DFT results

According to PBE+D3, diamond cubic Si (Fd-3m) has a unit cell volume (8 atoms) of 159.4 Å³. At the r2SCAN level, F6KRe (R-3m) shows a volume of the unit cell (hexagonal axes) of 360.3 Å³ and a number of formula units Z of 3. According to MACE-MPA-0 (machine-learned potential), ZnCdGaAl3O8 (R3m) has a cell volume (hexagonal axes) of 443.1 Å³, a number of formula units Z of 3 and a volume per atom of 10.55 Å³. According to r2SCAN, Pb4S2SeTe (P4mm) has a cell volume V (8 atoms) of 239.7 Å³ and a volume per atom of 29.96 Å³. According to r2SCAN+rVV10, Nb6RbSe8 (P-3) has a unit cell volume (Z = 1) of 311.7 Å³. At the r2SCAN level, CaGa5Si3 (Cmcm) shows a unit cell volume (Z = 4) of 701.6 Å³. At the LDA level, Ni2AuSn2Sb2 (R-3m) shows a unit cell volume (hexagonal axes, 21 atoms) of 411.4 Å³. At the PBEsol level, CoPd (P-6m2) shows a unit-cell volume of 25.65 Å³, a number of formula units Z of 1 and a volume per atom of 12.82 Å³. According to r2SCAN, LaO4V (P21/c) has a conventional cell volume of 334.3 Å³ and a number of atoms in the cell of 24. At the r2SCAN+rVV10 level, Au2BaGeSe4 (I222) shows a unit cell volume (16 atoms) of 440.2 Å³. According to PBEsol, B4HfN4Sn7 (Cm) has a conventional cell volume of 517.0 Å³ and a number of formula units Z of 2. At the r2SCAN level, AcH2O6Pu (P-1) shows a cell volume of 126.5 Å³ and a number of formula units Z of 1. According to SevenNet-l3i5 (machine-learned potential), AsBaO3 (Fm-3m) has a unit-cell volume (40 atoms) of 548.3 Å³ and a volume per atom of 13.71 Å³. At the HSE06 level, Co6NbTa (Fm-3m) shows a cell volume of 368.3 Å³ and a number of atoms in the cell of 32. At the PBEsol level, Li8S3O (Pm-3m) shows a unit cell volume of 158.0 Å³, a number of atoms in the cell of 12 and a volume per atom of 13.17 Å³. At the r2SCAN level, GeHoPd5 (P4/mmm) shows a conventional cell volume of 118.0 Å³, a number of formula units Z of 1 and a volume per atom of 16.85 Å³. According to MACE-MPA-0 (machine-learned potential), O2SeY4 (R-3m) has a conventional cell volume (hexagonal axes) of 415.6 Å³, a number of atoms in the cell of 21 and a volume per atom of 19.79 Å³. At the r2SCAN level, BaBiSbO6 (P312) shows a unit-cell volume of 149.8 Å³, a number of atoms in the cell of 9 and a volume per atom of 16.65 Å³. At the r2SCAN level, BBrEu2N2 (Pnnm) shows a unit-cell volume of 248.9 Å³ and a number of atoms in the cell of 12. At the r2SCAN+rVV10 level, PbNbS2 (P63/mmc) shows a volume of the conventional unit cell of 173.4 Å³, a number of formula units Z of 2 and a volume per atom of 21.68 Å³. At the PET-MAD-S 1.6 (machine-learned potential) level, KLuSe2 (P-3m1) shows a unit cell volume of 112.6 Å³ and a number of formula units Z of 1. At the r2SCAN+U level, Br6HgNpTl2 (R3) shows a unit-cell volume (hexagonal axes) of 1280 Å³ and a number of atoms in the cell of 30. According to PBEsol, CMo3 (P4/nmm) has a volume of the unit cell of 102.2 Å³ and a number of formula units Z of 2. According to HSE06, BaO12Sm2Ti4 (Pm) has a cell volume (171 atoms) of 2076 Å³ and a volume per atom of 12.14 Å³.